Computed values

compound & space group & theory & result \\
\hline
TaSi & Immm & MS2 & unit cell volume (8 atoms) 129.4 Å³; volume per atom 16.17 Å³ \\
SrPtZn & Ima2 & PBE & unit cell volume (12 atoms) 272.4 Å³ \\
cesium silver indium chloride double perovskite & - & PET-MAD-S 1.6+D3(BJ) (machine-learned potential) & unit cell volume 1142 Å³; number of atoms in the cell 40; volume per atom 28.55 Å³ \\
Al1 As1 Ge1 O6 & P321 & r2SCAN+rVV10 & unit cell volume (27 atoms) 236.2 Å³ \\
MnP-type PdGe & Pnma & r2SCAN+rVV10 & unit cell volume 127.5 Å³; number of atoms in the cell 8; volume per atom 15.94 Å³ \\
CoInTeO5 & P-1 & r2SCAN+U+rVV10 & unit cell volume (32 atoms) 389.4 Å³ \\
ZnHg3STe3 & Pmm2 & PET-OMAD-S (machine-learned potential) & unit cell volume 241.3 Å³; number of formula units Z 1; volume per atom 30.17 Å³ \\
BaPbTi2O6 & Pmm2 & MACE-MPA-0 (machine-learned potential) & unit cell volume 138.6 Å³; number of formula units Z 1 \\
Cd2 S2 Se2 Ti1 & Fmm2 & r2SCAN & unit cell volume 769.5 Å³; number of formula units Z 4; volume per atom 27.48 Å³ \\
selenium monoxide & P1 & r2SCAN+rVV10 & unit cell volume 1258 Å³; number of formula units Z 36 \\
Ti4CoAg & P4/mmm & mBEEF & unit cell volume 93.82 Å³; number of atoms in the cell 6; volume per atom 15.64 Å³ \\
apatite-type strontium fluorovanadate & - & r2SCAN & unit cell volume (42 atoms) 644.3 Å³ \\
Mg2 Pb10 S1 Se6 Te5 & I4mm & PET-OMat-S (machine-learned potential) & unit cell volume 1486 Å³; number of formula units Z 2 \\
Ti2V2Mn intermetallic & I4/mmm & PBEsol & unit cell volume (Z = 2) 136.1 Å³ \\
barium magnesium oxide Ba3MgO & Pm-3m & SOGGA & unit cell volume (5 atoms) 164.5 Å³; volume per atom 32.91 Å³ \\
B3 C16 Hg2 In1 N16 & P3m1 & HSE06+D3 & unit cell volume 698.8 Å³; number of atoms in the cell 38 \\
titanium tin carbide MAX phase & P63/mmc & HSEsol & unit cell volume 115.0 Å³; number of atoms in the cell 8 \\
As4 Pd1 S2 Se6 Tl2 & P-1 & r2SCAN+rVV10 & unit cell volume (15 atoms) 391.6 Å³ \\
strontium tantalum niobium oxide Sr4TaNbO9 & P3c1 & r2SCAN & unit cell volume (30 atoms) 460.1 Å³ \\
barium lead oxide BaPb2O3 & R-3m & r2SCAN & unit cell volume (hexagonal axes) 430.7 Å³; number of atoms in the cell 18 \\
sodium indium sulfide NaInS2 & R-3m & r2SCAN & unit cell volume (hexagonal axes) 250.8 Å³; number of atoms in the cell 12 \\
FeCoNi3 intermetallic & Imm2 & EAM (force field) & unit cell volume 110.8 Å³; number of atoms in the cell 10 \\
ordered Ti2.5Hf0.5Sb & P-4m2 & PET-OMat-S (machine-learned potential) & unit cell volume (8 atoms) 147.6 Å³ \\
cadmium nickel manganese oxide Cd2NiMnO4 & P2/c & r2SCAN+U & unit cell volume (Z = 2) 184.2 Å³ \\
P1 S2 & C2 & optPBE-vdW & unit cell volume (Z = 8) 584.5 Å³ \\
Ru2Be2Ga intermetallic & P4/mbm & r2SCAN & unit cell volume 110.0 Å³; number of atoms in the cell 10 \\
θ-TaN & P-6m2 & SCAN & unit cell volume 21.36 Å³; number of formula units Z 1 \\
strontium copper lead telluride Sr2CuPbTe4 & P2/m & optPBE-vdW & unit cell volume 276.9 Å³; number of formula units Z 1 \\
RhNiCuAl3 intermetallic & Amm2 & HSE06 & unit cell volume 157.8 Å³; number of formula units Z 2 \\
AsGa2AlN4 & P-42m & PET-OMat-S (machine-learned potential) & unit cell volume (8 atoms) 99.69 Å³ \\
Zr2CoCuSn2 intermetallic & P3m1 & PBEsol & unit cell volume 108.9 Å³; number of formula units Z 1 \\
Rb2CuCl4 & Cmce & r2SCAN+D4 & unit cell volume (28 atoms) 786.2 Å³ \\